According to r2SCAN, Fr2K(CO3)2 [C2/m] has a reflectance (450 nm) of 5 %, a reflectance (550 nm) of 3 %, a reflectance (633 nm) of 7 % and a reflectance (650 nm) of 8 %.
According to HSE06, AuPdF₅ [P1̄] has a calculated band gap of 1.89 eV.
According to r2SCAN+rVV10, CrVTe4 [C2/m] has an elastic constant (C11) of 49.2 GPa, an elastic constant (C12) of 32.4 GPa, an elastic constant (C13) of 24.3 GPa, an elastic constant (C22) of 79.9 GPa, an elastic constant (C23) of 23.2 GPa and an elastic constant (C33) of 77.5 GPa.
According to r2SCAN, IrMn₅ [Cmmm] has a formation energy of -0.25 eV per atom.
At the r2SCAN+rVV10 level, RhRb₄GeCl₁₂ [P4/mmm] shows an elastic constant (C11) of 34.2 GPa, an elastic constant (C12) of 4.9 GPa, an elastic constant (C13) of 15.5 GPa, an elastic constant (C33) of 29.7 GPa, an elastic constant (C44) of 13.0 GPa and an elastic constant (C66) of 6.4 GPa.
According to r2SCAN, K2Mo3O10 [C2/c] has a hole mass (along c) of 4.1 m_e and a hole mass (along b) of 7.8 m_e.
At the r2SCAN+U level, NiNbO4 [I41md] shows an electron mass (in the ab plane) of 8.2 m_e and an electron mass (along c) of 3.8 m_e.
According to r2SCAN, BaKBAs₂O₈ [Cc] has a magnetic moment of 0.00 μB per atom.
According to r2SCAN+rVV10, Fm-3m RbI(110) on Ibam Ba2ZnSb2(010), fit 2 has a work of separation of 0.403 J/m², a shortest distance across of 3.51 Å and an interface dipole of -0.251 eV.
According to PBEsol+DMFT, Co₃Ir₃W₂ [P6̄m2] has a largest lasting moment of a d shell in the paramagnet of 0.323 μB, a largest instantaneous moment of a d shell of 1.492 μB and a mass enhancement of the quasiparticles of 1.448.
At the r2SCAN+rVV10 with HSE06 band edges level, the F4̄3m CdSe (110)/C2/m As₂Te₃ (201) interface shows a valence offset (film less substrate) of -0.71 eV and a conduction offset (film less substrate) of 0.02 eV.
According to r2SCAN, ZnZr₄Sb [P4/mcc] has a states at the Fermi level per eV per atom of its element (Zr 4d) of 1.02, a states at the Fermi level per eV per atom of its element (Zn 3d) of 0.028, a states at the Fermi level per eV per atom of its element (Sb 5s) of 0.020 and a states at the Fermi level per eV per atom of its element (Sb 5p) of 0.12.
At the r2SCAN level, ZnNi₄Ca₂Ge₃ [P4̄m2] shows a plasma frequency of 4.58 eV, a rms Fermi velocity of 4.69 ×10⁵ m/s, a resistivity times mean free path of 11.5 ×10⁻¹⁶ Ω m², a lowest plasma frequency of 3.81 eV, a highest plasma frequency of 4.92 eV and a resistivity times mean free path along best axis of 9.58 ×10⁻¹⁶ Ω m².
According to PBEsol, In4LiI5 [R-3m] has a lowest optical phonon at the zone centre (negative if imaginary) of 25.25 cm⁻¹.
At the HSE06 level, Al₃P₂Sb [Imm2] shows a calculated band gap of 1.30 eV.
According to vdW-DF-cx, post-perovskite IrCaO₃ (remark: doubtful) has a spin polarisation near the Fermi level of -5.87 %.
According to GW (G0W0 from r2SCAN), antiperovskite Ca₃PN [Pnma] (start: r²SCAN) has a calculated band gap of 2.50 eV.
According to r2SCAN+U, FeVP₂O₈F₂ [P1̄] has an electron mass (along a) of 1.7 m_e, an electron mass (at 20° from c) of 10 m_e and an electron mass (at 9° from the normal to the ac plane) of 16 m_e.
At the LDA level, Pb3SnS4 [C2/m] shows a formation energy of -0.61 eV per atom.
According to r2SCAN, CrPdLi₄O₆ [C2] has an electron density of states mass of 8.6 m_e, an effective density of conduction states at 300 K of 6.4e+20 per cm³, a distance to the next conduction band of its spin of 1.20 eV, a distance to the conduction bottom of the other spin of 1.13 eV, a hole mass of 6.4 m_e and a hole density of states mass of 8.2 m_e.
According to r2SCAN, Ba3Al4O9 [P-1] (at 600 K) has a lattice thermal conductivity of 1.6 W/(m K), an isotopically pure lattice thermal conductivity of 1.6 W/(m K), a lattice thermal conductivity in 100 nm grains of 1.4 W/(m K), a lattice thermal diffusivity of 0.68 mm²/s, an isochoric heat capacity of 2.37 MJ/(m³ K) and a heat capacity weighted anharmonic linewidth percent of frequency of 4.2.
At the PBEsol level, Pd₄CoBa [P6̄m2] shows a formation energy of -0.16 eV per atom.
According to r2SCANh, Bi₂O₃ [C2/m] (remark: without LO-TO splitting) has a highest zone-center phonon of 546 cm⁻¹.
According to r2SCAN and HSE06, Dy2Tc2O7 [Fd-3m] has a strongest infrared line of 383 cm-1, a strongest infrared line's intensity of 5838 km/mol, a total infrared intensity of 12779 km/mol and a highest polar longitudinal frequency of 719 cm-1.
According to HSE06, the Mg(Cu) defect in Cu₂AgPS₄ [Pmn2₁] has a transition level above valence band (+1/-1) of 2.07 eV and a transition level below conduction band (+1/-1) of 0.35 eV.
At the r2SCAN level, Ca2Rh3AlSi4 [P-4m2] shows a bulk modulus of 124 GPa.
According to r2SCAN+rVV10 shifted to the HSE06 gap, Sn₂Cs₃Cl₇ [I4/mmm] has a refractive index at long wavelengths of 2.04, an electronic permittivity of 4.16, a refractive index at 589 nm of 2.18, a birefringence at long wavelengths of 0.165, a birefringence at 589 nm of 0.184 and an onset of direct absorption at 1 per μm of 1.74 eV.
At the r2SCAN level, ErPO4 [I41/amd] shows a rms displacement along one axis at 0 K (Er) of 0.028 Å, a rms displacement along one axis at 0 K (P) of 0.037 Å and a rms displacement along one axis at 0 K (O) of 0.055 Å.
According to r2SCAN+rVV10, IrLaSr₂ [Amm2] has a states at the Fermi level per eV per atom of its element (Sr 4d) of 0.49, a states at the Fermi level per eV per atom of its element (La 5d) of 0.40, a states at the Fermi level per eV per atom of its element (La 4f) of 0.037 and a states at the Fermi level per eV per atom of its element (Ir 5d) of 0.15.
At the r2SCAN level, the Be₄Te₃Se (0 0 1) surface [P4̄m2] (top layer a half-occupied layer of Be, then Te, Be, Te, Be and Se and, on the other side, top layer a half-occupied layer of Be, then Te, Be and Se) shows a mean surface energy of 0.82 J/m², an empty surface states below conduction bottom of 0.46 eV and a mean tensile surface stress averaged over directions of -0.8 N/m.
At the r2SCAN level, the (100) surface of L10 NiPt [P4/mmm] shows a surface energy of 2.22 J/m².
According to r2SCAN, Ti2SbP [P63/mmc] (on the lattice of Zr2SbP) has a mean distance to the nearest neighbour of 2.682 Å and a mean distance from the Ti site to its 3 nearest neighbours of 2.576 Å.